Task: estimate the r²SCAN result for AuAlS2 in C2/c.
Answer: cell volume V 303.4 Å³ and number of formula units Z 4

Task: estimate the HSE06 result for Rb2TlLuF6 in P21.
Answer: cell volume V (20 atoms) 420.2 Å³

Task: estimate the SevenNet-l3i5 (machine-learned potential) result for Sr2IrO4 in I4/mmm.
Answer: cell volume V 199.7 Å³ and number of atoms in the cell 14

Task: estimate the r²SCAN result for SrB2Se2S2 in Cc.
Answer: cell volume V 2029 Å³, number of atoms in the cell 84 and volume per atom 24.16 Å³

Task: estimate the r²SCAN result for CaCu2In in Pmma.
Answer: cell volume V 152.9 Å³ and number of formula units Z 2

Q: What does PBE give for C15 LaMg2?
A: The cell volume V is 678.8 Å³ and the number of atoms in the cell is 24.

Task: estimate the PBEsol result for TiNbSi4 in Amm2.
Answer: cell volume V 171.3 Å³, number of atoms in the cell 12 and volume per atom 14.28 Å³

Task: estimate the r²SCAN result for BaMgZn4P4 in P-3m1.
Answer: cell volume V (Z = 1) 195.9 Å³

Task: estimate the WC result for NaCuS in P63/mmc.
Answer: cell volume V 106.1 Å³, number of formula units Z 2 and volume per atom 17.68 Å³

Q: What does PBEsol give for InTi3Ag2 in P4/mmm?
A: The cell volume V (Z = 1) is 102.8 Å³.

Task: estimate the LDA result for InP in P-6m2.
Answer: cell volume V 40.97 Å³ and number of atoms in the cell 2

Task: estimate the r2SCAN+rVV10 result for RbPbBr3 in Cmcm.
Answer: cell volume V (20 atoms) 707.8 Å³

Q: What does PBEsol give for Zn2SiO4 phase II?
A: The cell volume V (Z = 4) is 318.4 Å³.

Q: What does EAM (force field) give for Cu in Fm-3m?
A: The cell volume V (4 atoms) is 47.24 Å³ and the volume per atom is 11.81 Å³.

Q: What does r²SCAN give for Y2InGaO6 in P-6m2?
A: The cell volume V is 133.1 Å³, the number of formula units Z is 1 and the volume per atom is 13.31 Å³.

Task: estimate the r²SCAN result for LiBeAs in P63mc.
Answer: cell volume V (6 atoms) 80.34 Å³